Simulation summary

| formula | symmetry | system | theory | remark | result |
|---|---|---|---|---|---|
| Ca2Fe3O8 | P-1, #2 | - | r²SCAN+U | - | hydrostatic bulk modulus 122 GPa |
| ordered Sc2Se0.5S2.5 | C2/m, #12 | Se self-interstitial (Se_{i}), growth conditions giving the lowest defect formation energy | r²SCAN with HSE06 band edges | further charges may be stable | formation energy with Fermi level at valence band top (charge 0) 1.36 eV |